Computed values

CuMg₃O₄ (space group Pm-3m) by r2SCAN => energy above the hull (EAH) 30 meV per atom, cohesive energy per atom 4.94 eV per atom, DOS(EF) 0.15 per eV per atom, bare Sommerfeld coefficient 2.88 mJ/(mol K²), crystallographic density Dx 4.50 g cm⁻³